La2CoNi (Amm2) by r2SCAN => elastic constant (C11) 76.3 GPa, elastic constant (C12) 35.6 GPa, elastic constant (C13) 28.9 GPa, elastic constant (C22) 76.8 GPa, elastic constant (C23) 28.4 GPa, elastic constant (C33) 44.7 GPa